First-principles data

Crystal, Symmetry, Theory, Remark, Result
B2BeC2, "Imm2, #44", r²SCAN, -, net magnetic moment 0.00 μB per formula unit
Cr2K2Nb4O13, "C2/m, #12", r²SCAN, -, total spin moment per formula unit 0.00 μB
Cl2Cr2Se, "P-3m1, #164", r2SCAN+rVV10, -, magnetic moment per formula unit 0.00 μB
La5PdSe8, I-4, r2SCAN+rVV10, -, total magnetic moment 0.00 μB/formula unit
BaBrP, "Cmcm, #63", PBE, -, total magnetization 0.00 μB per formula unit
BiFeSbSc3Ti3, "P-6, #174", MS0, another spin order may be lower, total magnetization 2.95 μB per formula unit
Se2Te2VW, "P3m1, #156", LAK, another spin order may be lower, total magnetic moment 0.98 μB per formula unit
YZrN2, R-3m, PBEsol, -, total magnetic moment per formula unit 0.00 μB
strontianite (SrCO3), Pnma, r2SCAN+rVV10, -, total magnetization 0.00 μB per formula unit
CoMn, "Pm-3m, #221", PBEsol, -, magnetic moment per formula unit 3.97 μB
UB4 (uranium tetraboride), "Pmmm, #47", PBE, -, net moment per formula unit 0.00 μB
In3Ni2Sr3, "C2/m, #12", r²SCAN, -, net moment per formula unit 0.00 μB
CoZr2, "I4/mcm, #140", r²SCAN, -, magnetic moment 0.00 μB per formula unit
Au3Ti2, "P4/nmm, #129", HSE06, other calculations of this phase find no net moment, magnetic moment 0.67 μB per formula unit
Bi2ClO4Y, "P4/mmm, #123", r2SCAN+D4, -, net moment per formula unit 0.00 μB
Ag2As3Sr3, "Immm, #71", r²SCAN, -, total spin moment per formula unit 0.00 μB
BaZr2Al2O, P4/mmm, r²SCAN, -, magnetic moment 0.00 μB per formula unit
Co3SnB, Pm-3m, r²SCAN, -, net moment 2.82 μB/formula unit
Ba3I2O5V2, "I4/mmm, #139", r2SCAN+rVV10, -, net magnetic moment 0.00 μB/formula unit
NiPtTaTe2, Pnma, r2SCAN+rVV10, -, total magnetic moment per formula unit 0.00 μB
Ru2VGe, Fm-3m, vdW-DF2, -, total spin moment per formula unit 1.0 μB
Li2Ca6Sc4O11, P-3m1, r²SCAN, the magnetic order is undecided, total magnetic moment 0.94 μB per formula unit
Eu5HSn3, "I4/mcm, #140", r²SCAN, -, total magnetic moment 0.00 μB/formula unit
cubic CaRuO3, Pm-3m, rSCAN, "doubtful: the run may have ended in a false, metastable or unconverged electronic or spin state", magnetic moment per formula unit 0.00 μB
Hf5ZnB8, Pmma, r²SCAN, -, net moment 0.00 μB/formula unit
V2Pt3, I4/mmm, r²SCAN, -, magnetic moment 0.00 μB/formula unit
SrFeAl2, Cmcm, r²SCAN, not the ground state, magnetic moment per formula unit 2.23 μB
Ba3Fe2NbS9, "P-3m1, #164", LDA, another spin order may be lower, net magnetic moment 6.99 μB/formula unit
B2 TiNi, Pm-3m, OFR2, -, magnetic moment 0.00 μB per formula unit
Lu4O5, I212121, r2SCAN+rVV10, -, net moment per formula unit 0.00 μB
Ca3Ge2Mn3Sn, "Cmme, #67", r2SCAN+rVV10, -, total spin moment per formula unit 0.00 μB
Zr3Ir6FeCo2, C2/m, PBEsol, not the ground state, net magnetic moment 2.17 μB per formula unit